Calculated properties

Compound  Symmetry  Method  Result
C24H24N10O2Pd  P-1  r2SCAN+rVV10  computed VBM–CBM gap 1.97 eV
Ru2WAl  P4/mmm  r2SCAN  N(E_F) including spin-orbit coupling 0.53 per eV per atom; cohesive energy per atom with spin-orbit coupling (SOC) 6.25 eV atom⁻¹